We ran vdW-DF3-opt1 on orthorhombic Hf2TaNbC4 (hafnium tantalum niobium carbide) (Pmm2, #25) and found that its formation energy is -0.90 eV per atom.
We ran DFT (LDA) on orthorhombic RbAuSeS (Pmc21, #26) and found that its formation energy is -0.62 eV per atom.